Calculated properties

| Crystal | Space group | Functional | Result |
|---|---|---|---|
| cubic CeTe3O8 | Ia-3 | r2SCAN | volume of the conventional unit cell 1623 Å³; number of formula units Z 8; volume per atom 16.91 Å³ |
| cubic DyFeCu12 | Fm-3c | PBE | volume of the conventional unit cell (Z = 8) 1534 Å³ |
| tetragonal Zr3Co2Cu | P4/mmm | r2SCAN | volume of the conventional unit cell (Z = 1) 97.68 Å³; volume per atom 16.28 Å³ |
| trigonal Ag4CuIn3 | P3m1 | r2SCAN | volume of the conventional unit cell 152.0 Å³; number of formula units Z 1 |
| ScHf2N3 | I4/mmm | r2SCAN | volume of the conventional unit cell 137.8 Å³; number of formula units Z 2 |
| tetragonal AuFe2Zn | P4/mmm | PET-OMat-S (machine-learned potential) | volume of the conventional unit cell (4 atoms) 55.61 Å³ |
| tetragonal CaPd6Ag | P4/mmm | BEEF-vdW | volume of the conventional unit cell 138.0 Å³; number of formula units Z 1; volume per atom 17.25 Å³ |
| CsMgF3 | Pm-3m | r2SCAN | volume of the conventional unit cell 73.34 Å³; number of atoms in the cell 5; volume per atom 14.67 Å³ |